Calculated properties

r2SCAN meta-GGA run on BeMgSiO4 (P21/c, No. 14), ISPIN = 1 finished: computed bandgap = 5.43 eV
r2SCAN meta-GGA run on Ac2BaH8 (Immm, No. 71) finished: electron effective mass along a = 0.69 m₀, electron effective mass me* along the b direction = 1.3 m₀, electron effective mass along c = 2.7 m₀
MACE-MPA-0 (machine-learned potential) run on AlZnMg6 (Cmmm, No. 65), Cmmm-ordered finished: incompressibility = 45 GPa
r2SCAN+U+rVV10 run on NiKAsCl6 (P312, No. 149) finished: number of electrons in occupied 3p states per K atom = 6.0, occupied K 3p band center relative to the valence band maximum = -11.90 eV, number of electrons in occupied 3d states per Ni atom = 8.3, occupied Ni 3d band center relative to the valence band maximum = -3.43 eV, number of electrons in occupied 4s states per As atom = 2.0, occupied As 4s band center relative to the valence band maximum = -8.94 eV
r2SCAN meta-GGA run on IrMgNd4 (F-43m, No. 216), (1 0 0) facet, 2 Mg termination above Nd finished: E_vac − EF = 3.25 eV
r2SCAN+rVV10 run on chalcopyrite SnZnAs2 (I-42d, No. 122) finished: magnetic moment = 0.00 μB/atom
r2SCAN meta-GGA run on Sc6Ba5O14 (Cmc21, No. 36) finished: elastic constant C44 = 27.8 GPa, elastic constant C55 = 6.2 GPa, elastic constant C66 = 13.7 GPa
r2SCAN meta-GGA run on Lu(IO3)F2 (C2) finished: energy above hull (E_hull) = 3 meV atom⁻¹, cohesion energy = 4.58 eV/atom, ρ = 7.03 g/cm³, heat of formation with spin-orbit effects included = -2.299 eV/atom
r2SCAN meta-GGA run on ordered W0.1Mo0.9 (P4/mmm, No. 123) finished: CIELAB lightness = 81, CIE 1976 a* coordinate = 0.00, CIELAB b* = -1, CIE 1976 a,b chroma = 1
HSE06 hybrid DFT run on Hf2KSbS6 (P-31m, No. 162) finished: computed bandgap = 2.35 eV
r2SCAN+U run on MoSmBa2O6 (P-1, No. 2) finished: phonon cut-off frequency ν_max = 788 1/cm, ⟨ωph⟩ = 270 1/cm, Debye temp. (from avg. phonon frequency) = 518 K, largest phonon band gap = 67 1/cm, ZPVE = 50.2 meV atom⁻¹, specific heat at constant volume at 298 K = 0.340 J g⁻¹ K⁻¹
r2SCAN meta-GGA run on TaAg2SbO6 (Imm2, No. 44) finished: volume per atom = 13.9 A^3/atom
r2SCAN+rVV10 run on MnMgSe2 (P-4m2, No. 115), at a temperature of 300 K finished: median mean free path of heat carriers = 160 nm, median velocity of the phonons responsible for heat conduction = 2.3 km s⁻¹, median phonon lifetime (heat-carrying modes) = 69 ps
HSE06 hybrid DFT run on Al28.57Mg14.29O57.14 glass (at.%), electrons trapped by the film itself, ⟨…⟩ over sites (remark: this method missed its lab check; a learned potential made the glass; only 2 of 6 sites gave a value) finished: vertical trap level above the valence band edge for q = -1 → -2 = 6.37 eV, vertical charge transition level below the CBM, charge -1 to -2 = -1.13 eV
r2SCAN meta-GGA run on InCo2La6 (Immm, No. 71) finished: N(EF) = 1.03 per eV per atom
r2SCAN meta-GGA run on Hf2Au3Rh (P4mm) finished: volume per atom = 17.8 A^3/atom
r2SCAN meta-GGA run on BiGd3O7 (P-1, No. 2), (1 0 2) facet, 3 O termination above 3 O and O, from the bulk band edges finished: conduction band minimum below the vacuum level = 4.60 eV
r2SCAN meta-GGA run on Sc2InS (R-3m) finished: volume-specific absorption cross-section σ_abs/V of a small sphere in H₂O (400–700 nm) = 21 μm²/μm³, volume-specific absorption cross-section σ_abs/V of a small sphere in H₂O (700–1350 nm) = 5.7 μm²/μm³
HSE06 hybrid DFT run on V2Se3 (P-1, No. 2), (0 0 1) facet, 7.8 Å thick film (remark: not the ground state) finished: computed bandgap = 0.90 eV
r2SCAN + SOC run on B1 RbF, p-type conduction finished: Seebeck coefficient (1e+18 cm⁻³ doping, 300 K) = 912 μV K⁻¹, Seebeck coefficient (1e+19 cm⁻³ doping, 300 K) = 714 μV K⁻¹, Seebeck coefficient (1e+20 cm⁻³ doping, 300 K) = 516 μV K⁻¹, Seebeck coefficient (1e+21 cm⁻³ doping, 300 K) = 321 μV K⁻¹
DFT (PBEsol) run on rock-salt CeO, (0 0 1) facet, 14.8 Å thick film finished: near-Fermi-level density of states (DOS, window half-width ≈ 0.2 eV) = 2.090 states/eV per atom
r2SCAN meta-GGA run on Rb2CuC2O6 (C2/m, No. 12) finished: electron effective mass = 2.80 m₀
r2SCAN meta-GGA run on Fe3Mn2Ge3 (Cmcm, No. 63), (0 1 0) facet finished: surface energy γ = 1.30 J/m²
HSE06 hybrid DFT run on K2Al2SeSTe2 (C2) finished: mean nearest-neighbour (NN) distance of sulfur for a coordination number of 2 = 2.262 Å, mean nearest-neighbour (NN) distance of selenium for a coordination number of 2 = 2.408 Å
r2SCAN meta-GGA run on Cu3PSe4 (I-42m, No. 121) finished: ⟨ωph⟩ = 162 1/cm, Debye temp. (from avg. phonon frequency) = 310 K, largest phonon band gap = 105 1/cm, ZPVE = 30.1 meV atom⁻¹, specific heat at constant volume at 298 K = 0.349 J g⁻¹ K⁻¹
r2SCAN meta-GGA run on AuCsSe3 (C2/c, No. 15) finished: constant-volume temperature coefficient of the bandgap at 300 K = -0.59 meV/K, explicit (electron-phonon) part of the zero-point shift of Eg = -66 meV, phonon-induced band gap shift at 300 K (fixed lattice, including zero-point motion) = -208 meV
HSE06 hybrid DFT run on CrMgF5 (C2/c, No. 15) finished: computed Eg (direct) = 4.84 eV
PBEsol+DMFT at 600 K with a fixed double counting run on GaCo3Ge2 (P6/mmm, No. 191) finished: proportion of states on the magnetic ions at the poorer edge of the DMFT band gap, defined as 0 if the gap is absent or set by a broad band = 0.00 %
r2SCAN with HSE06 band edges run on WLi4O5 (P-1, No. 2), Ta-on-W substitution (Ta_W) finished: number of unpaired electrons per defect of charge +2 = 1, number of unpaired electrons per defect of charge +1 = 0.00, number of unpaired electrons per defect of charge 0 = 1, number of unpaired electrons per defect of charge -1 = 0.00
r2SCAN meta-GGA run on Ga2La3Si2 (C2/m, No. 12) finished: principal component of the electric field gradient at the gallium site = -1.67 ×10²¹ V/m², electric field gradient asymmetry η at the gallium nucleus = 0.82, modulus of the gallium nuclear quadrupole coupling e²Qq/h = 6.91 MHz, position of the highest-frequency peak in the gallium NQR spectrum = 3.82 MHz, principal component of the electric field gradient at the silicon site = -3.26 ×10²¹ V/m², electric field gradient asymmetry η at the silicon nucleus = 0.76
r2SCAN meta-GGA run on CsCdP3O9 (Pnma), at 300 K finished: cubic anharmonic force as a percentage of the harmonic force at classical thermal displacements = 13
HSE06 hybrid DFT run on La2Se3O12 (C2/c, No. 15) finished: computed bandgap = 6.18 eV